r2SCAN run on AgAu2Sc2InO6 (space group C2/m, no. 12) finished: unit-cell volume (Z = 2) = 339.6 Å³
vdW-DF-cx run on TlPt2Se3 (space group P-3m1) finished: conventional cell volume (Z = 2) = 271.7 Å³, volume per atom = 22.64 Å³
r2SCAN run on IrPSe (space group R3, no. 146) finished: volume of the conventional unit cell (hexagonal axes) = 595.4 Å³, number of formula units Z = 12
r2SCAN+U run on CoCrCl4 (space group Fdd2, no. 43) finished: unit cell volume (48 atoms) = 1042 Å³
MACE-MPA-0 (machine-learned potential) run on Mg2Pd2Al (space group Immm, no. 71) finished: conventional cell volume (Z = 2) = 177.2 Å³, volume per atom = 17.72 Å³
PBEsol run on Ca2IrPdZn (space group Imm2, no. 44) finished: unit cell volume = 201.5 Å³, number of formula units Z = 2
r2SCAN run on Rb5HBr3F (space group Cm, no. 8) finished: unit cell volume (20 atoms) = 695.9 Å³, volume per atom = 34.80 Å³
MACE-MPA-0 (machine-learned potential) run on orthorhombic calcium hafnate (space group Pnma, no. 62) finished: cell volume V (20 atoms) = 258.5 Å³
PBEsol run on NiAs-type PtSb (space group P63/mmc) finished: conventional cell volume = 82.38 Å³, number of formula units Z = 2
rVV10 run on InSbSe2 (space group R3m, no. 160) finished: conventional cell volume (hexagonal axes) = 353.4 Å³, number of formula units Z = 3, volume per atom = 29.45 Å³
PBE run on HfS2 (space group P42/nmc) finished: cell volume V (6 atoms) = 123.8 Å³
r2SCAN run on Ni2Cu3 (space group C2/m, no. 12) finished: cell volume = 110.0 Å³, number of atoms in the cell = 10
MACE-MPA-0 (machine-learned potential) run on Au2SnSb (space group R3m, no. 160) finished: conventional cell volume (hexagonal axes, 12 atoms) = 294.5 Å³
PBEsol+D3(BJ) run on InSnBi (space group F-43m) finished: cell volume V (Z = 4) = 374.8 Å³
SevenNet-0 (machine-learned potential) run on Cs2IrF6 (space group Fm-3m) finished: cell volume V (Z = 4) = 772.3 Å³, volume per atom = 21.45 Å³
MACE-MPA-0 (machine-learned potential) run on AgReO4 (space group I41/a) (remark: doubtful: it relaxed to a cell whose proportions differ from the given one's by over 8%) finished: unit cell volume (Z = 4) = 380.4 Å³